Simulation summary

crystal & symmetry & theory & remark & heat of formation [eV/atom] \\
\hline
Na$_{3}$GaS$_{3}$ & P2$_{1}$/c & r²SCAN & - & -1.23 \\
WONF & Pnma & r2SCAN+rVV10 & - & -1.61 \\
MgTi$_{2}$C & R-3m & r²SCAN & - & -0.59 \\
CsRbH$_{4}$N$_{2}$ & Pm & RPA@r2SCAN & doubtful: it includes the strain energy of another functional's geometry & -0.34 \\
Zr$_{3}$Ga & P6$_{3}$/mmc & PET-OMat-S (machine-learned potential) & - & -0.30 \\
RhPd3Pt4 & I4/mmm & r²SCAN & - & -0.02 \\
VTaS$_{4}$ & P-1 & HSE & doubtful: it includes the strain energy of another functional's geometry & -0.92 \\
W3N & P6322 & revTPSS & doubtful: it includes the strain energy of another functional's geometry & -0.02 \\